r2SCAN+rVV10 gives Rb$_{2}$Sn$_{2}$O$_{3}$ (space group I2$_{1}$3) a magnetic moment of 0.00 μB/formula unit. r2SCAN+rVV10 gives ferroelectric RbH$_{2}$PO$_{4}$ (space group Fdd2) a magnetic moment of 0.00 μB/formula unit. r2SCAN gives KLaGeS$_{4}$ (space group P2$_{1}$) a magnetic moment of 0.00 μB/formula unit. PBE predicts that Fe4BiP (space group P4mm) has a magnetic moment of 0.00 μB/formula unit.